| Formula | Symmetry | System | Theory | Result |
|---|---|---|---|---|
| Lu₂BiO₂ | - | film, in (101) orientation,, ~7 Å thick, indexed on the ordered crystal's axes | DFT-HSE06 | electronic density of states near the Fermi level (within about 0.2 eV) 0.182 states/eV per atom |
| NiCu2Sn2 | P-6m2 | - | MS2 | electronic density of states near the Fermi level (within about 0.2 eV) 0.244 states/eV per atom |
| W3Se4Te2 | P-3m1 | - | r2SCAN-L | electronic density of states near the Fermi level (within about 0.2 eV) 0.311 states/eV per atom |
| Cu₂SnSb | P-6m2 | constrained to the Ni₂SnSb lattice | DFT-PBEsol | electronic density of states near the Fermi level (within about 0.2 eV) 0.345 states/eV per atom |
| TiCoAl₂(11-20) surface | R-3m | 5.5 Å slab | DFT-PBEsol | electronic density of states near the Fermi level (within about 0.2 eV) 1.117 states/eV per atom; degree of spin polarisation around E_F -27.02 %; max. atomic spin moment m_s 1.022 μ_B |
| LaYBiO₂ | P4/mmm | - | DFT-r2SCAN | electronic density of states near the Fermi level (within about 0.2 eV) 0.134 states/eV per atom |
| stannite Ag₂CoSnS₄ | - | - | DFT-PBEsol | electronic density of states near the Fermi level (within about 0.2 eV) 0.447 states/eV per atom; degree of spin polarisation around E_F -60.92 %; max. atomic spin moment m_s 1.932 μ_B |
| Ta₄Cu₅ | I4/mmm | - | DFT-r2SCAN | electronic density of states near the Fermi level (within about 0.2 eV) 0.627 states/eV per atom |